GeSeS glass (atomic ratio Ge:Se:S = 15:63.8:21.2)
functional: r2SCAN+D3
remark: a learned potential made the glass
calculated gap without tail states: 1.845 eV

GeSiSeS glass (atomic ratio Ge:Si:Se:S = 40:17:28.8:14.2)
functional: DFT-HSE06
remark: a learned potential made the glass
calculated gap without tail states: 1.766 eV

GaSiTe glass (atomic ratio Ga:Si:Te = 12:18:70)
functional: DFT-HSE06
remark: a learned potential made the glass
calculated gap without tail states: 1.535 eV

SiAsSbTe glass (atomic ratio Si:As:Sb:Te = 13:31:15:41)
functional: DFT-HSE06
remark: a learned potential made the glass
calculated gap without tail states: 1.434 eV